Calculated properties

Within r2SCAN, SrSi2 (P63/mmc) is found to have a mass density of 3.425 g cm⁻³, an average nearest-neighbor distance of 2.659 Å, an a-axis length of 3.978 Å, a c lattice constant of 10.18 Å and a smallest separation between any strontium atom and another atom of 3.179 Å. In the lab, SrSi2 (cubic, P4332) shows a density of 3.45 g/cm³ (about 1.5 wt% Ca impurity, X-ray density). ULu6O12 (#148) was studied in r2SCAN, where its 5d-projected electron count per Lu site in the occupied bands equals 1.2, its normalized first moment of the occupied Lu 5d projected density of states about the VBM equals -2.66 eV, its 4f-projected electron count per Lu site in the occupied bands equals 14, its normalized first moment of the occupied Lu 4f projected density of states about the VBM equals -1.70 eV, its 6d-projected electron count per U site in the occupied bands equals 1.7 and its normalized first moment of the occupied U 6d projected density of states about the VBM equals -3.82 eV. Within r2SCAN+rVV10, InSiPS (P63mc) is found to have a net magnetization of 0.00 μB/atom. orthorhombic perovskite ZrSrO3 (#62) (biaxial ε∥ = +2%, (100) plane) was studied in PET-OMat-S (machine-learned potential), where its ΔE vs. the undeformed cell equals 9.476 meV atom⁻¹ and its avg. in-plane stress (+ = tension) equals 5.205 GPa.